| Formula | Space group | Method | Result |
|---|---|---|---|
| AgPS4 | P-1 | rev-vdW-DF2 | cell volume V 304.9 Å³; number of atoms in the cell 12; volume per atom 25.41 Å³ |
| intermetallic RhAl | R-3m | DFT-PBEsol | cell volume V (hexagonal axes) 78.75 Å³; number of formula units Z 3 |